Computed values

## ordered Cd0.25Zn0.75Te (space group R3m), ε_[11-20] = +4.5%, uniaxial
DFT-PBEsol results
calculated band gap: 0.7 eV

## TlSn2VCl8 (space group P-1)
r²SCAN+U+rVV10 results
hole mass (at 22° from [111]): 2.4 m_e
hole mass (at 12° from [01−1]): 4.2 m_e
hole mass (at 17° from a): 8.6 m_e

## Pt3Sn2Ge2 (space group C2/m)
DFT-r2SCAN results
reflectance (450 nm): 61 %
reflectance (550 nm): 61 %
reflectance (633 nm): 64 %
reflectance (650 nm): 65 %

## CdP2 (space group P63/mmc)
DFT-PBEsol results
energy of formation: 0.1 eV/atom

## NaSrPS4 (space group P21/m)
r²SCAN+rVV10 shifted to the HSE06 gap results
refractive index at 589 nm (at 44° from c): 2.12
refractive index at 589 nm (along b): 2.14
refractive index at 589 nm (at 29° from a): 2.17

## Zr6RhSb2 (space group P-62m)
DFT-r2SCAN results
resistivity times mean free path along worst axis: 41.3 ×10⁻¹⁶ Ω m²

## β-Ga2O3/β-Al0.75In0.25GaO3 on β-Al0.75Ga1.25O3(001)
a dielectric-dependent hybrid+SOC results
remark: this method failed a lab check: barrier for holes
hole barrier from the first layer into the second: -0.010 eV

## AgGaGeSe4 (space group I-4), uniaxial [100] strain of +2.4%, laterally clamped
r²SCAN+D3(BJ)-ATM results
energy relative to the unstrained cell: 2.356 meV/atom
uniaxial stress, positive in tension: 1.237 GPa

## Ti4MnInGa2(101) slab (space group P4/mmm)
DFT-r2SCAN results
work function: 4.0 eV

## BaAu3GaS4 (space group P212121)
DFT-r2SCAN results
energy of formation: -0.9 eV/atom

## Cu8Cd15ZnIn7BS32 (space group P1)
r²SCANh results
net moment: 0.0 μB/atom

## ordered HfRhSb0.75As0.25 (space group P-43m)
M06-SX results
calculated band gap: 1.5 eV